1. lead vanadium chloride (Pb2VCl6) (R-3): r2SCAN+U+rVV10 hole effective mass in the ab plane 7.0 mₑ
2. barium neptunium oxide (Ba2Np2O7) (Imma): r²SCAN mh* (∥ a) 2.1 mₑ, hole effective mass along [010] 4.8 mₑ, hole effective mass along c 9.5 mₑ
3. TcOF3 (P212121): r²SCAN hole effective mass along c 13 mₑ, mh* (∥ a) 15 mₑ, hole effective mass along [010] 18 mₑ
4. Na3BS3 (C2/c): r²SCAN hole effective mass along [010] 1.3 mₑ, mh at 7° to [100] 2.0 mₑ, hole effective mass at 7° from the normal to the ab plane 20 mₑ
5. Li3Ag(NO3)4 (R32): r²SCAN hole effective mass in the ab plane 11 mₑ, hole effective mass along c 10 mₑ
6. barium zirconium titanium nitride (Ba2ZrTiN4) (P4mm): r²SCAN hole effective mass in the ab plane 0.46 mₑ
7. CaSn(H2PO2)6 (R-3): r2SCAN+rVV10 hole effective mass in the ab plane 4.6 mₑ, hole effective mass along c 4.4 mₑ
8. Zr2O(AsO4)2 (Cmce): r²SCAN hole effective mass along [010] 2.9 mₑ, mh* (∥ a) 3.0 mₑ, hole effective mass along c 12 mₑ
9. Zn3Fe2(SeO3)6 (P21/c): r2SCAN+U hole effective mass at 18° from the normal to the ab plane 2.9 mₑ, mh at 18° to [100] 7.2 mₑ, hole effective mass along [010] 9.1 mₑ
10. Hf2RhIrBi2 (Pm): r²SCAN hole effective mass along c 0.46 mₑ, hole effective mass along a* 0.47 mₑ, hole effective mass along [010] 0.47 mₑ
11. C18H15FO (Pc): r2SCAN+rVV10 mh at 21° to [100] 3.3 mₑ, hole effective mass along [010] 4.4 mₑ, hole mass along an axis tilted 6° from [101] 12 mₑ
12. LiAcTeO5 (C2/c): r²SCAN hole effective mass at 7° from the normal to the bc plane 2.2 mₑ, hole effective mass along [010] 3.9 mₑ, m* of holes at 7° from the c-axis 13 mₑ
13. Fr2Tl3F5 (C2/m): r²SCAN hole effective mass at 15° from the normal to the bc plane 1.6 mₑ, hole effective mass along [010] 1.7 mₑ, m* of holes at 15° from the c-axis 12 mₑ
14. RhSbO4 (Pnc2): r²SCAN hole effective mass along [010] 1.6 mₑ, hole effective mass along c 2.3 mₑ, mh* (∥ a) 6.4 mₑ
15. C3H5N4NaO6 (P21/c): r2SCAN+rVV10 mh* (∥ a) 1.1 mₑ
16. hafnium oxide (HfO2) (Pbcn): r²SCAN hole effective mass along [010] 2.8 mₑ, mh* (∥ a) 3.1 mₑ, hole effective mass along c 3.7 mₑ
17. calcium magnesium germanide (CaMgGe) (Pnma): r²SCAN mh* (∥ a) 0.15 mₑ, hole effective mass along c 0.52 mₑ, hole effective mass along [010] 0.90 mₑ
18. barium palladium selenide (Ba6PdSe5) (C2/m): r2SCAN+rVV10 hole mass along an axis tilted 8° from [10−1] 1.1 mₑ, hole effective mass along [010] 5.3 mₑ, hole mass along an axis tilted 8° from [101] 6.0 mₑ
19. thallium copper rhodium bromide (TlCuRhBr6) (C2): r2SCAN+rVV10 m* of holes at 14° from the c-axis 3.3 mₑ, hole effective mass at 14° from the normal to the bc plane 8.1 mₑ, hole effective mass along [010] 8.3 mₑ
20. rubidium thallium zinc fluoride (Rb2Tl2ZnF6) (C2/m): r²SCAN hole effective mass along [010] 2.0 mₑ, hole mass along an axis tilted 17° from [101] 2.3 mₑ, hole mass along an axis tilted 12° from [10−1] 19 mₑ
21. lanthanum copper telluride (LaCuTe2) (P2/m): r2SCAN+rVV10 hole effective mass along [010] 0.59 mₑ, m* of holes at 17° from the c-axis 0.63 mₑ, hole effective mass at 17° from the normal to the bc plane 0.68 mₑ
22. LiCo2O4 (P2/m): r2SCAN+U hole mass along an axis tilted 11° from [10−1] 1.4 mₑ, hole mass along an axis tilted 8° from [101] 2.5 mₑ, hole effective mass along [010] 3.5 mₑ
23. MgNiFeO(PO4)2 (Pnma): r2SCAN+U hole effective mass along [010] 1.5 mₑ, mh* (∥ a) 13 mₑ
24. potassium thallium chromium oxide (KTl3Cr2O8) (P-3m1): r²SCAN hole effective mass in the ab plane 2.3 mₑ, hole effective mass along c 1.1 mₑ
25. Cs3YSb2 (Ibam): r2SCAN+rVV10 hole effective mass along c 0.45 mₑ, mh* (∥ a) 0.59 mₑ, hole effective mass along [010] 6.7 mₑ
26. SrPt(SO4)2 (C2/m): r²SCAN hole effective mass along [010] 1.6 mₑ, m* of holes at 2° from the c-axis 11 mₑ
27. manganese vanadium chloride (MnVCl4) (Imma): r2SCAN+U mh* (∥ a) 8.5 mₑ, hole effective mass along [010] 17 mₑ, hole effective mass along c 30 mₑ
28. rubidium copper trichloride (RbCuCl3) (Pbcn): r2SCAN+rVV10 hole effective mass along c 4.8 mₑ
29. C10H12N4O5S (P1): r2SCAN+rVV10 hole mass along an axis tilted 7° from [101] 4.4 mₑ, mh at 19° to [100] 9.8 mₑ
30. KHgSbBr6 (P312): r2SCAN+rVV10 hole effective mass in the ab plane 5.7 mₑ, hole effective mass along c 1.8 mₑ
31. RbPt2S3 (P-3m1): r2SCAN+rVV10 hole effective mass in the ab plane 1.5 mₑ, hole effective mass along c 6.2 mₑ
32. sodium thorium neptunium nitride (Na3Th2NpN6) (C2/m): r²SCAN hole effective mass along [010] 0.85 mₑ, mh* (∥ a) 0.97 mₑ